We ran r2SCAN+SOC on RuPdAs (F-43m) and found that its volume of the unit cell (Z = 4) is 189.8 Å³ and its volume per atom is 15.82 Å³.

We ran PET-OMat-S (machine-learned potential) on W6C5 (C2/m) and found that its volume of the unit cell (Z = 2) is 243.0 Å³.